Calculated properties

At the HSE06+SOC level, holes in Ca[B(OH)4]2·2H2O (P2/c) shows a Seebeck coefficient α for a doping density of 1e+18/cm³ at 300 K of 683 uV/K, a Seebeck coefficient α for a doping density of 1e+19/cm³ at 300 K of 485 uV/K, a Seebeck coefficient α for a doping density of 1e+20/cm³ at 300 K of 290 uV/K and a Seebeck coefficient α for a doping density of 1e+21/cm³ at 300 K of 122 uV/K.
At the r²SCAN+SOC level, holes in Mg3Nb6O11 (P-3m1) (remark: The undoped crystal's own electrons and holes change the coefficient by 10 μV/K or more up to 10¹⁹ per cm³ at 600 K and up to 10²⁰ at 900 K, and the second set's often at heavier doping and lower temperature too. Those values, of which some even have their sign reversed, hang on the gap, and on giving electrons and holes the same relaxation time. r2SCAN usually makes a gap too narrow. HSE06 gives these bands a gap of 1.20 eV) shows a Seebeck coefficient α for a doping density of 1e+18/cm³ at 300 K of 608 uV/K, a Seebeck coefficient α for a doping density of 1e+19/cm³ at 300 K of 412 uV/K, a Seebeck coefficient α for a doping density of 1e+20/cm³ at 300 K of 230 uV/K and a Seebeck coefficient α for a doping density of 1e+21/cm³ at 300 K of 96 uV/K.
At the r²SCAN+U+SOC level, holes in AlCoLa2O6 (R-3) shows a Seebeck coefficient α for a doping density of 1e+18/cm³ at 300 K of 792 uV/K, a Seebeck coefficient α for a doping density of 1e+19/cm³ at 300 K of 593 uV/K, a Seebeck coefficient α for a doping density of 1e+20/cm³ at 300 K of 396 uV/K and a Seebeck coefficient α for a doping density of 1e+21/cm³ at 300 K of 206 uV/K.
At the HSE06+SOC level, mobile electrons in InBa2O3Br (P4/nmm) shows a Seebeck coefficient α for a doping density of 1e+18/cm³ at 300 K of -365 uV/K, a Seebeck coefficient α for a doping density of 1e+19/cm³ at 300 K of -179 uV/K and a Seebeck coefficient α for a doping density of 1e+20/cm³ at 300 K of -54 uV/K.
According to r²SCAN+SOC, holes in aeschynite-type calcium metatantalate (remark: The holes are so heavy that they may hop rather than move in bands, which the calculation assumes) has a Seebeck coefficient α for a doping density of 1e+18/cm³ at 300 K of 756 uV/K, a Seebeck coefficient α for a doping density of 1e+19/cm³ at 300 K of 558 uV/K, a Seebeck coefficient α for a doping density of 1e+20/cm³ at 300 K of 361 uV/K and a Seebeck coefficient α for a doping density of 1e+21/cm³ at 300 K of 175 uV/K.
According to r²SCAN+SOC, electrons in Bi12GeO20 (I23) has a Seebeck coefficient α for a doping density of 1e+18/cm³ at 300 K of -541 uV/K, a Seebeck coefficient α for a doping density of 1e+19/cm³ at 300 K of -344 uV/K, a Seebeck coefficient α for a doping density of 1e+20/cm³ at 300 K of -160 uV/K and a Seebeck coefficient α for a doping density of 1e+21/cm³ at 300 K of -43 uV/K.
At the r²SCAN+SOC level, mobile electrons in MgCu2S2 (P-3m1) shows a Seebeck coefficient α for a doping density of 1e+18/cm³ at 300 K of -286 uV/K, a Seebeck coefficient α for a doping density of 1e+19/cm³ at 300 K of -116 uV/K and a Seebeck coefficient α for a doping density of 1e+20/cm³ at 300 K of -31 uV/K.
According to r²SCAN+SOC, holes in CaZn2(PO4)2 (P-1) (remark: The holes are so heavy that they may hop rather than move in bands, which the calculation assumes) has a Seebeck coefficient α for a doping density of 1e+18/cm³ at 300 K of 717 uV/K, a Seebeck coefficient α for a doping density of 1e+19/cm³ at 300 K of 518 uV/K, a Seebeck coefficient α for a doping density of 1e+20/cm³ at 300 K of 320 uV/K and a Seebeck coefficient α for a doping density of 1e+21/cm³ at 300 K of 120 uV/K.